Q: What does r²SCAN give for GaPtV2 (#123)?
A: The ΔE_hull is 18 meV/atom, the E_coh per atom is 4.99 eV/atom, the N(EF) is 0.75 per eV per atom, the unenhanced Sommerfeld coefficient γ is 7.04 mJ/(mol K²), the crystallographic density Dx is 10.64 g/cm3 and the formation energy with SOC is -0.519 eV/atom.

Task: estimate the r²SCAN+rVV10 result for CuFrGdS3 (#63).
Answer: ΔE_hull 30 meV/atom, N(EF) 0.40 per eV per atom, unenhanced Sommerfeld coefficient γ 5.70 mJ/(mol K²) and crystallographic density Dx 5.53 g/cm3